Computed values

According to HSE06 hybrid DFT, europium substituting for tantalum in a-Ta₂₈.₅₇O₇₁.₄₃ (at.%) (averaged over sites) (remark: this method missed its lab check; a learned potential made the glass; only 1 of 6 sites gave a value) has a vertical (Franck–Condon) -1 → 0 transition level above the VBM of 0.02 eV and a vertical charge transition level below the CBM, charge -1 to 0 of 4.87 eV.
At the HSE06 hybrid DFT level, Ta on La's site in amorphous La2Si2O7 (mean over sites) (remark: this method missed its lab check; a learned potential made the glass) shows a vertical (Franck–Condon) +2 → +1 transition level above the VBM of 5.31 eV, a vertical charge transition level below the CBM, charge +2 to +1 of 0.52 eV, a vertical (Franck–Condon) +1 → +2 transition level above the VBM of 2.35 eV, a vertical charge transition level below the CBM, charge +1 to +2 of 3.48 eV, a vertical (Franck–Condon) 0 → +1 transition level above the VBM of 2.49 eV and a vertical charge transition level below the CBM, charge 0 to +1 of 3.35 eV.